Calculated properties

Formula  Symmetry  Functional  Result
orthorhombic GaFe2Mn4Ge  Pmmm, #47  DFT-PBEsol  volume of the unit cell 92.87 Å³; number of formula units Z 1; volume per atom 11.61 Å³
cubic AgLiO  F-43m, #216  DFT-PBEsol  conventional cell volume (12 atoms) 149.6 Å³
orthorhombic PH2F3  Cmc2_1, #36  r2SCAN+rVV10  volume of the unit cell 259.9 Å³; number of formula units Z 4
K3Na2AuO2Te  P-4m2  MACE-MPA-0 (machine-learned potential)  volume of the unit cell 247.2 Å³; number of atoms in the cell 9; volume per atom 27.47 Å³
hexagonal Ga3Rh2RuMg3  P-62m, #189  DFT-r2SCAN  cell volume (Z = 1) 139.4 Å³
monoclinic InSH  Pm, #6  rev-vdW-DF2  unit cell volume (Z = 2) 136.7 Å³
chalcopyrite CdSiAs2  I-42d  DFT-r2SCAN  cell volume 382.7 Å³; number of atoms in the cell 16; volume per atom 23.92 Å³
Be3ZnS3Te  R3m  DFT-r2SCAN  cell volume (hexagonal axes) 423.0 Å³; number of formula units Z 3; volume per atom 17.63 Å³
monoclinic V3SrNa2O9  P2_1/c, #14  r2SCAN+U  unit cell volume (60 atoms) 804.6 Å³; volume per atom 13.41 Å³
hexagonal MoW3Se8  P-6m2, #187  r2SCAN+rVV10  conventional cell volume 248.8 Å³; number of atoms in the cell 12
monoclinic CoPdFe2Mn2  P2/m, #10  DFT-r2SCAN  volume of the unit cell (6 atoms) 79.94 Å³
Z phase (TaCrN)  -  DFT-PBE  unit cell volume 67.20 Å³; number of atoms in the cell 6
trigonal Au2YLaGe2  P3m1, #156  DFT-r2SCAN  volume of the conventional unit cell 134.3 Å³; number of atoms in the cell 6
cubic CuFe3N  Pm-3m, #221  rSCAN  conventional cell volume 54.43 Å³; number of atoms in the cell 5; volume per atom 10.89 Å³
GaCsS2-mC16  -  DFT-HSE06  unit cell volume (16 atoms) 519.7 Å³; volume per atom 32.48 Å³
orthorhombic Zn4SSe3  Pmc2_1, #26  DFT-r2SCAN  volume of the unit cell (16 atoms) 350.7 Å³
Mg2YCP  P4mm  DFT-r2SCAN  unit cell volume (Z = 1) 91.51 Å³
orthorhombic Ga4Co2Fe  Cmmm, #65  DFT-r2SCAN  volume of the unit cell 184.0 Å³; number of atoms in the cell 14; volume per atom 13.14 Å³
beta-niobium subcarbide  P-31m, #162  PET-OMAD-S (machine-learned potential)  volume of the unit cell (Z = 3) 124.0 Å³; volume per atom 13.78 Å³
rhombohedral RhTmS3  R-3, #148  DFT-r2SCAN  cell volume (hexagonal axes) 599.4 Å³; number of atoms in the cell 30
tetragonal CoTa  P4/nmm, #129  DFT-r2SCAN  unit-cell volume 58.31 Å³; number of formula units Z 2
cubic CsSe2O6  Fd-3m, #227  MACE-MPA-0 (machine-learned potential)  cell volume V 999.6 Å³; number of atoms in the cell 72
trigonal Be4GeTe5  P3m1, #156  r2SCAN+rVV10  unit cell volume 235.4 Å³; number of atoms in the cell 10
tetragonal W6Ta3Na2H10  I4/mmm, #139  DFT-r2SCAN  volume of the unit cell (42 atoms) 466.6 Å³; volume per atom 11.11 Å³